Simulation summary

With G₀W₀@r²SCAN, we obtain for hexagonal InHf3N2 [P-6m2] a τe at 2 eV (G₀W₀) of 6.8 fs, a mean free path for inelastic scattering of 2 eV electrons at the G0W0 level of 2.3 nm, a mean free path for inelastic scattering of 5 eV electrons at the G0W0 level of 0.7 nm, a τh at 2 eV (G₀W₀) of 4.8 fs and a hot-hole inelastic mean free path λh at 2 eV from one-shot GW of 1.8 nm.

Calculations on D019 TiCo3 with r²SCAN yield a 3d-projected electron count per Ti site in the occupied bands of 3.0, an occupied Ti 3d band center relative to the Fermi level of -2.45 eV, a 3d-projected electron count per Co site in the occupied bands of 7.8 and an occupied Co 3d band center relative to the Fermi level of -2.36 eV.

With r²SCAN, we obtain for monoclinic LaNbO4 [P2/c] (at 300 K) a cubic-to-harmonic force ratio in percent at classical thermal displacements of 14, a percentage contribution of four-phonon processes to the scattering of heat-carrying phonons of 6 and a percentage contribution of tunneling to thermal conductivity of 7.

Calculations on triclinic NaBr11 [P-1] with r²SCAN+rVV10 yield a hole effective mass at 24° from [01−1] of 1.1 m0, a hole effective mass at 17° from the normal to the bc plane of 3.0 m0 and a hole effective mass at 10° from [011] of 10 m0.

Calculations on a complex of Ti substituting for Hf and C substituting for O (TiHf–CO) in monoclinic HfO2 [P21/c] with PBE0 yield a transition level (+4/+2) above Ev of 2.68 eV and a transition level (+2/−2) above Ev of 3.57 eV.

Calculations on monoclinic AgInSeS [Pc] (2 + 2 superlattice) with AM05 (remark: doubtful: it includes the strain energy of another functional's geometry) yield an E_form of -0.31 eV/atom.

With HSE, we obtain for EuMg2Sb2 [P-3m1] a calculated smallest valence-to-conduction band separation at the same k-point of 1.75 eV.

With r²SCAN, we obtain for trigonal SiSeO [P31] a V/N of 19.5 A^3/atom.

Calculations on monoclinic CdGe2I6 [C2/m] with DFT-LDA yield an E_form of -0.76 eV/atom.

Calculations on VWCN [P3m1] with r²SCAN yield an average DOS within approximately ±0.2 eV of the Fermi level of 0.540 states/eV per atom.

Calculations on Pd8P2S [C2/m] with r²SCAN yield a 4d-projected electron count per Pd site in the occupied bands of 9.2, an occupied Pd 4d band center relative to the Fermi level of -3.16 eV, a 3p-projected electron count per P site in the occupied bands of 3.4, an occupied P 3p band center relative to the Fermi level of -5.61 eV, a 3p-projected electron count per S site in the occupied bands of 4.4 and an occupied S 3p band center relative to the Fermi level of -5.33 eV.

Calculations on O vacancy in β-Ga2O3 [C2/m] with HSE yield a metastable double donor level (+2/+1) above Ev of 3.31 eV, a metastable double donor level (+2/+1) below Ec of 0.88 eV, a metastable donor level (+1/0) above Ev of 2.20 eV and a metastable donor level (+1/0) below Ec of 1.98 eV.

With r²SCAN+rVV10, we obtain for CoSi2(111) [Fm-3m]/TiS2(0001) [P-3m1] a d_min (film–substrate) of 2.29 Å and an interfacial dipole of -0.791 eV.

With r²SCAN+rVV10, we obtain for monoclinic SnTa2O6 [C2/c] a maximum M2 (longitudinal acoustic mode) of 6.20 10⁻¹⁵ s³/kg, a Brillouin figure (n⁷p²/ρv)_max of 418.3 10⁻⁹ m² s/kg, a pressure coefficient of the mean refractive index of 5.92 10⁻³ per GPa and a max. stress optical coefficient (SOC) of 9.90 per TPa.

Calculations on hexagonal MoIr3 [P63/mmc] with AM05 yield an E_form of -0.35 eV/atom.

Calculations on Mn3GeBr8 [R-3m] with r²SCAN+U+rVV10 yield an energy above the convex hull of 7 meV/atom and a mass density of 4.40 g/cm³.